{"formula": "tetragonal Os4Ni5", "sg": "#139", "xc": "r²SCAN+rVV10", "unit-cell volume [Å³]": 217.2, "number of formula units Z": 2}
{"formula": "Zr4N", "sg": "Pm-3m", "xc": "PBEsol", "unit-cell volume (5 atoms) [Å³]": 91.68, "volume per atom [Å³]": 18.34}
{"formula": "monoclinic Cu6Sn5", "sg": "#15", "xc": "PBEsol", "unit-cell volume [Å³]": 765.3, "number of formula units Z": 4}
{"formula": "orthorhombic TaNb4CN4", "sg": "#38", "xc": "r2SCAN", "unit-cell volume (20 atoms) [Å³]": 219.4}
{"formula": "trigonal TeP2O6F2", "sg": "#147", "xc": "r²SCAN+rVV10", "unit-cell volume [Å³]": 153.0, "number of atoms in the cell": 11}
{"formula": "BaCa2PbSe", "sg": "P4/mmm", "xc": "MACE-MPA-0 (machine-learned potential)", "unit-cell volume [Å³]": 193.4, "number of atoms in the cell": 5}
{"formula": "rhombohedral Ba2(BH4)Br3", "sg": "#160", "xc": "r²SCAN+rVV10", "unit-cell volume (hexagonal axes, Z = 3) [Å³]": 654.6}
{"formula": "1T-Sc2CCl2", "sg": "P-3m1", "xc": "HSE06+D3(BJ)", "unit-cell volume (Z = 1) [Å³]": 86.97}
{"formula": "monoclinic KNaIn2I4", "sg": "#10", "xc": "HSE06", "unit-cell volume [Å³]": 337.2, "number of formula units Z": 1}
{"formula": "MgMnTe2", "sg": "P-4m2", "xc": "PBE", "unit-cell volume [Å³]": 130.6, "number of formula units Z": 1}
{"formula": "GaS", "sg": "R-3m", "xc": "r²SCAN+D3(BJ)", "unit-cell volume (hexagonal axes, 12 atoms) [Å³]": 258.1, "volume per atom [Å³]": 21.51}
{"formula": "rhombohedral BaHg", "sg": "#166", "xc": "LDA", "unit-cell volume (hexagonal axes) [Å³]": 196.7, "number of formula units Z": 3}
{"formula": "Pb4SnS3Se2", "sg": "Imm2", "xc": "r2SCAN", "unit-cell volume [Å³]": 547.8, "number of atoms in the cell": 20}
{"formula": "rhombohedral NaSc2BiO6", "sg": "#146", "xc": "revPBE0+SOC", "unit-cell volume (hexagonal axes, Z = 3) [Å³]": 386.6}
{"formula": "tetragonal MnNi6Zn", "sg": "#123", "xc": "r2SCAN", "unit-cell volume (Z = 1) [Å³]": 88.48}
{"formula": "monoclinic Mg4InGaSb2N8", "sg": "#6", "xc": "PBEsol", "unit-cell volume [Å³]": 214.3, "number of formula units Z": 1, "volume per atom [Å³]": 13.39}
{"formula": "monoclinic DyPaSe4", "sg": "#12", "xc": "r²SCAN+rVV10", "unit-cell volume [Å³]": 360.1, "number of atoms in the cell": 12, "volume per atom [Å³]": 30.01}
{"formula": "cubic CaYRh2", "sg": "#225", "xc": "r²SCAN+SOC", "unit-cell volume [Å³]": 313.7, "number of formula units Z": 4}
{"formula": "orthorhombic CaSnO3", "sg": "#62", "xc": "PBE+D3", "unit-cell volume (Z = 4) [Å³]": 250.8}
{"formula": "zinc-blende SnGe", "xc": "PBE", "unit-cell volume (8 atoms) [Å³]": 239.0}
{"formula": "trigonal Al4ZrC4", "sg": "#164", "xc": "PET-OMat-S (machine-learned potential)", "unit-cell volume (Z = 2) [Å³]": 214.8}
{"formula": "orthorhombic InAu2Sb", "sg": "#59", "xc": "MACE-MPA-0 (machine-learned potential)", "unit-cell volume [Å³]": 190.5, "number of formula units Z": 2, "volume per atom [Å³]": 23.81}
{"formula": "cubic NaAc2OsSe6", "sg": "#225", "xc": "MS1", "unit-cell volume [Å³]": 1017, "number of formula units Z": 4}
{"formula": "monoclinic AuBiTe", "sg": "#15", "xc": "LDA", "remark": "doubtful: it relaxed to a cell whose proportions differ from the given one's by over 8%", "unit-cell volume [Å³]": 639.0, "number of formula units Z": 8}
{"formula": "IrPdSi2", "sg": "Pmn21", "xc": "PBE", "unit-cell volume (8 atoms) [Å³]": 118.1}
{"formula": "YCu3O6", "sg": "C2/m", "xc": "r²SCAN+U+rVV10", "unit-cell volume (Z = 2) [Å³]": 226.4}
{"formula": "hexagonal HfMo2", "sg": "#194", "xc": "PBE", "unit-cell volume [Å³]": 217.7, "number of formula units Z": 4}
{"formula": "tetragonal NaAgLi2S2", "sg": "#115", "xc": "PBE+D3(BJ)", "unit-cell volume [Å³]": 106.7, "number of atoms in the cell": 6, "volume per atom [Å³]": 17.79}
{"formula": "orthorhombic La5Ni2Rh3", "sg": "#71", "xc": "r²SCAN+rVV10", "unit-cell volume (Z = 2) [Å³]": 469.4}
{"formula": "orthorhombic SrCaPdPt", "sg": "#38", "xc": "r2SCAN", "unit-cell volume (Z = 2) [Å³]": 198.6}
{"formula": "trigonal K2TiF6", "sg": "#164", "xc": "PET-MAD-S 1.6 (machine-learned potential)", "unit-cell volume [Å³]": 129.2, "number of formula units Z": 1, "volume per atom [Å³]": 14.36}
{"formula": "tetragonal ErFe3N4", "sg": "#121", "xc": "r2SCAN", "unit-cell volume (Z = 2) [Å³]": 169.6}